Compound, Space group, Case, measured, Functional, Remark, Magnetic moment [Bohr magnetons per atom]
CmO2, "Fm-3m, #225", -, -, DFT-PBEsol, -, 2.00
FeIn, "P6/mmm, #191", ↑↑↓ spin order, -, DFT-r2SCAN, -, 0.31
NaCr3O8, "C2/m, #12", -, -, r2SCAN+U, -, 0.00
Cr2NiIn, "P4mm, #99", -, -, DFT-r2SCAN, -, 0.00
Hf2ZrO, "Cc, #9", -, -, DFT-r2SCAN, -, 0.00
K2PuBr5, "Pnma, #62", -, -, r2SCAN+U, -, 0.62
C15 ZrMo2, -, -, -, PBE+D3, -, 0.00
YFeTl5, I4/mmm, -, -, DFT-HSE06, -, 0.00
PHF4, Pnma, -, -, r2SCAN+rVV10, -, 0.00
La3CuZn3, "Imm2, #44", -, -, DFT-r2SCAN, -, 0.00
AgS, "C2/m, #12", -, -, r2SCAN+rVV10, -, 0.00
Y3CoGe2, "Pnma, #62", -, -, DFT-r2SCAN, -, 0.01
FeAlGe, "P4_2/mmc, #131", -, -, DFT-r2SCAN, -, 0.00
calcium peroxide, "P3_121, #152", -, -, r2SCAN+rVV10, -, 0.00
FeCuC5N6O, "I4mm, #107", +1.6% equibiaxial strain in (110), -, WC, -, 0.07
Mn3Pt(311) slab, "Pm-3m, #221", 4.3-Å-thick slab, -, DFT-HSE06, doubtful: the result may owe much to the strain of another method's geometry, 3.24
Mn3In2Te3O18, "R32, #155", -, -, DFT-r2SCAN, the magnetic order is undecided, 0.12
HfZrVTe6, "R3, #146", -, -, DFT (LDA), -, 0.16
monoclinic potassium gadolinium tungstate, -, -, -, r2SCAN+U, the magnetic order is undecided, 0.00
Ti5Rh, "Cmmm, #65", -, -, DFT-r2SCAN, -, 0.00
CsNa2CeI6, R3, -, -, r2SCAN+U, -, 0.10
CsHgRuBr6, "C2, #5", -, -, r2SCAN+rVV10, -, 0.11
Ca7NiGa16Se16S16, "P2, #3", -, -, r2SCANh, -, 0.00
paraelectric strontium bismuth tantalate, "I4/mmm, #139", -, -, r2SCAN+rVV10, -, 0.00
SrLaCo2O5, P4/mmm, -, -, HSE03, -, 0.76
Fe2NiPt4Cu, "P4mm, #99", -, -, DFT-r2SCAN, -, 1.09
KU2Te6, "Immm, #71", +0.75% strain applied along the [001] axis, -, DFT (LDA), -, 0.41
Fe7Ni3, "C2/m, #12", -, "Fe0.7Ni0.3 (alloy): saturation moment per atom 2.272 μB (2 K, mean moment, mainly bcc with minor fcc before annealing)", DFT-r2SCAN, -, 2.21
gallium monofluoride, "P4/nmm, #129", -, -, r2SCAN+rVV10, -, 0.00
Mn2Fe3In4, "P-3m1, #164", at 12 GPa, -, DFT-r2SCAN, -, 1.60
Mg3MnN3, P63/mmc, -, -, DFT-r2SCAN, -, 0.00
Cu2ScAlO4, "P2_1/m, #11", -, -, DFT-r2SCAN, -, 0.00